Calculated properties

OsK4O6 (#167), K(2p) photoemission peak, reference: potassium, in space group 229 / r2SCAN / EB measured from E_VBM: 291.33 eV / BE shift: -3.27 eV / core-level shift in the initial-state approximation: -4.55 eV / BE shift due to core-hole screening: 1.28 eV
wurtz-stannite CdAg2GeS4, S(2p3/2) photoemission peak / HSE06 / EB measured from E_VBM: 160.81 eV
Sn2O4C (#19), C(1s) photoemission peak / HSE06 / EB measured from E_VBM: 287.35 eV
MoO3 (#63), Mo(3d) photoemission peak, reference: molybdenum, in space group 229 / r2SCAN / EB measured from E_VBM: 230.33 eV / BE shift: 2.43 eV / core-level shift in the initial-state approximation: 1.13 eV / BE shift due to core-hole screening: 1.30 eV
KAs4O6Br (#191), Br(3d) photoemission peak, reference: BiOBr, in space group 129 / r2SCAN / EB measured from E_VBM: 66.57 eV / BE shift: 0.27 eV / core-level shift in the initial-state approximation: 0.01 eV / BE shift due to core-hole screening: 0.26 eV
C9H15GdO12 (#9), O(1s) photoemission peak / HSE06 / EB measured from E_VBM: 529.15 eV
2H-MoSe2 (P63/mmc), Mo 3d5/2 core level / HSE06 / EB measured from E_VBM: 227.10 eV
betaII-VLi3O4, Li(1s) photoemission peak, reference: lithium, in space group 229 / r2SCAN / EB measured from E_VBM: 51.96 eV / BE shift: -2.74 eV / core-level shift in the initial-state approximation: -5.20 eV / BE shift due to core-hole screening: 2.45 eV
Ca5Ge3O11 (#2), Ge(3d5/2) photoemission peak / HSE06 / EB measured from E_VBM: 28.25 eV
monoclinic Cu2SiS3 (#9), Si(2p) photoemission peak, reference: silicon, in space group 227 / r2SCAN / EB measured from E_VBM: 101.28 eV / BE shift: 2.49 eV / core-level shift in the initial-state approximation: 2.30 eV / BE shift due to core-hole screening: 0.19 eV
tetragonal ZnP2, P(2p3/2) photoemission peak / HSE06 / EB measured from E_VBM: 128.46 eV
SrCu2O2 (I41/amd), Cu 2p3/2 core level / HSE06 / EB measured from E_VBM: 929.58 eV